Within HSE06, titanium nickel silicide (TiNiSi4) (P4/mmm, no. 123) (-1.6% (100) biaxial strain) is found to have a density of states within about 0.2 eV of the Fermi energy of 0.277 states/eV per atom. the Mn-Au-Zn compound Mn2Au3Zn (Cmmm, no. 65) was studied in r2SCAN + spin-orbit coupling, where its magneto-crystalline anisotropy energy density K_MCA equals 0.52 MJ/m³, its magnetic anisotropy energy (MAE) equals 0.16 meV per magnetic atom, its anisotropy field equals 2.5 T, its κ (magnetic hardness) equals 1.52, its theoretical maximum energy product equals 56 kJ/m³ and its μ₀M_spin equals 0.53 T. thallium lanthanum manganese sulfide (Tl3La2MnS6) (C2/m, no. 12) was studied in r2SCAN+rVV10, where its E above hull equals 74 meV atom⁻¹, its cohesive energy of the solid equals 4.47 eV atom⁻¹, its ρ equals 6.03 g/cm3 and its E_form (SOC) equals -1.311 eV atom⁻¹. PdAl3 (Pnma) was studied in r2SCAN, where its electron occupation of the 4d subshell per palladium atom equals 9.3, its DOS-weighted average of E − E_F over occupied Pd 4d states equals -4.86 eV, its electron occupation of the 3p subshell per aluminum atom equals 2.1 and its DOS-weighted average of E − E_F over occupied Al 3p states equals -3.99 eV.